Within r²SCAN, an Y-on-Hf substitution adjacent to a N-on-O substitution in hafnon (hafnium(IV) silicate) (remark: the host may rearrange around N_O–Y_Hf(+1)) is found to have a complex binding energy ((N_O–Y_Hf)^{+1} from N_O^{+2} + Y_Hf^{-1}, isolated defects minus complex) of 0.79 eV.

hexagonal CuLaSb in P63/mmc was studied in r²SCAN (remark: metallic, and in good metals electrons carry most of the heat), where its bulk-to-shear modulus ratio equals 1.57, its P-wave velocity VP equals 4.27 km s⁻¹, its vt equals 2.51 km s⁻¹, its mean sound speed equals 2.78 km s⁻¹, its Debye temperature (ΘD) equals 283 K and its minimum lattice contribution to the thermal conductivity equals 0.61 W/(m·K).

Within r2SCAN+rVV10, tetragonal PbClF(001) on top of rhombohedral KErS2(0001) is found to have an interface separation energy of 0.209 J m-2, a shortest film–substrate distance of 3.30 Å and an interfacial dipole of 1.67 eV.

Within r2SCAN+rVV10, rhombohedral AlGeTe3 in R-3 is found to have a highest hole effective mass in any crystal direction of 1.53 mₑ, an energy separation to the next band at the valence band maximum of 0.41 eV, a minimum splitting between the top two valence bands near the VBM of 0.00 eV and an energy separation between the VBM and the opposite-spin valence band edge of 0.00 eV.

rhombohedral GaInS2 in R-3m was studied in HSE06 (remark: without LO-TO splitting), where its highest optical phonon frequency at Γ equals 305 1/cm.

orthorhombic As4S2Se in Pnma was studied in r2SCAN+rVV10, where its bulk modulus B0 equals 12 GPa.

amorphous Hf65Zr22Al7Sc6 oxide was studied in r²SCAN (remark: a learned potential made the glass), where its low-frequency dielectric constant equals 19.7.

trigonal Ta2C(0001) on top of rhombohedral CsICl2(01-12) was studied in r2SCAN+rVV10 (remark: this method failed a lab check: work of separation), where its interface separation energy equals 2.55 J m-2.